DFT results

We ran r2SCAN with HSE06 band edges on a film of CaSn₃ on Si (110) (remark: this method failed its lab check) and found that its n-type barrier height is 0.64 eV and its p-type barrier height is 0.48 eV.
We ran r2SCAN+rVV10 with HSE06 band edges on tetragonal In (101) on top of cubic PbF₂ (111), lattice match 3 (remark: this method failed a lab check: a barrier's change between two metals on one substrate) and found that its n-type barrier height is 1.55 eV and its p-type barrier height is 3.88 eV.
When cubic VH₂ (110) on top of tetragonal GeO₂ (110) is calculated with r2SCAN+rVV10 with HSE06 band edges (remark: this method failed a lab check: a barrier's change between two metals on one substrate), the n-type barrier height is 0.748 eV and the p-type barrier height is 3.00 eV.
When RhSi on Si(110), with segregated P is calculated with r2SCAN with HSE06 band edges (remark: this method failed its lab check), the n-type barrier height is 0.45 eV and the p-type barrier height is 0.67 eV.
We ran r2SCAN with hybrid band edges on a film of amorphous Ba₀.₈Al₀.₂O₁.₁ on 4H-SiC (remark: a learned potential made the glass; this method failed a lab check: barrier for electrons) and found that its CBO (insulator relative to the semiconductor) is 0.288 eV.
When rhombohedral Ni₃C (011̄2) on top of tetragonal MgSb₂O₆ (101) is calculated with r2SCAN+rVV10 with HSE06 band edges (remark: this method failed a lab check: a barrier's change between two metals on one substrate), the n-type barrier height is 0.474 eV and the p-type barrier height is 2.80 eV.
When a film of PdCoO₂ on AlN (0001) is calculated with r2SCAN with HSE06 band edges (remark: this method failed its lab check), the n-type barrier height is 3.64 eV and the p-type barrier height is 1.97 eV.
When a film of Os on Si (100) is calculated with r2SCAN with HSE06 band edges, the n-type barrier height is 0.581 eV and the p-type barrier height is 0.538 eV. When Os on Si is measured, the Schottky barrier for electrons is 0.7 eV (300 K, n-type).
When a film of ZrPd₃ on 4H-SiC (0001̄) is calculated with r2SCAN with HSE06 band edges (remark: this method failed its lab check), the n-type barrier height is 1.27 eV and the p-type barrier height is 1.86 eV.
We ran r2SCAN+rVV10 with HSE06 band edges on cubic TaIr₃ (100) on top of tetragonal ZnAl₂Se₄ (100) (remark: this method failed a lab check: a barrier's change between two metals on one substrate) and found that its n-type barrier height is 2.01 eV and its p-type barrier height is 1.22 eV.
We ran r2SCAN+rVV10 with HSE06 band edges on cubic TiC (100) on top of rhombohedral LiRhO₂ (0001) (remark: this method failed a lab check: a barrier's change between two metals on one substrate) and found that its n-type barrier height is 2.22 eV and its p-type barrier height is 1.16 eV.
When Fm-3m NbC(100) on Cmc21 Rb2S3(110) is calculated with r2SCAN+rVV10 with HSE06 band edges (remark: this method failed a lab check: a barrier's change between two metals on one substrate), the n-type barrier height is 0.83 eV and the p-type barrier height is 1.56 eV.
When hexagonal YSi₂ (101̄0) on top of rhombohedral NaHoS₂ (101̄4) is calculated with r2SCAN+rVV10 with HSE06 band edges (remark: this method failed a lab check: a barrier's change between two metals on one substrate; 4f levels left out), the n-type barrier height is 0.90 eV and the p-type barrier height is 2.21 eV.
When a film of amorphous Al₀.₈Sm₀.₂O₁.₅ on 4H-SiC is calculated with r2SCAN with hybrid band edges (remark: a learned potential made the glass; this method failed a lab check: barrier for electrons; 4f levels left out), the CBO (insulator relative to the semiconductor) is 0.758 eV.
When trigonal Ni₂In₃ (101̄0) on top of trigonal BaSb₂O₆ (101̄2) is calculated with r2SCAN+rVV10 with HSE06 band edges (remark: this method failed a lab check: a barrier's change between two metals on one substrate), the n-type barrier height is 0.733 eV and the p-type barrier height is 4.13 eV.
When cubic YSb (100) on top of hexagonal K₃Sb (0001) is calculated with r2SCAN+rVV10 with HSE06 band edges (remark: this method failed a lab check: a barrier's change between two metals on one substrate), the n-type barrier height is 0.643 eV and the p-type barrier height is 0.226 eV.